First-principles data

## La3P2S (No. 164)
DFT (r2SCAN) results
volume of the conventional unit cell (6 atoms): 163.0 Å³

## LuZrNO2 (No. 51)
DFT-PBEsol results
volume of the conventional unit cell (Z = 2): 136.2 Å³

## Ca2O (No. 225)
DFT (r2SCAN) results
volume of the conventional unit cell (12 atoms): 215.2 Å³

## WRu (P42/mmc)
DFT-PBEsol results
volume of the conventional unit cell (8 atoms): 118.9 Å³
volume per atom: 14.86 Å³

## K3Cu2MgF9 (No. 47)
r²SCAN+U results
volume of the conventional unit cell (Z = 1): 193.7 Å³

## Ca2AgAl (Cmcm)
DFT (r2SCAN) results
volume of the conventional unit cell: 407.4 Å³
number of formula units Z: 4

## W2Zr3N5 (No. 187)
PET-OMat-S (machine-learned potential) results
volume of the conventional unit cell (10 atoms): 114.5 Å³

## LiNiN (No. 26)
DFT (r2SCAN) results
volume of the conventional unit cell: 76.44 Å³
number of atoms in the cell: 6
volume per atom: 12.74 Å³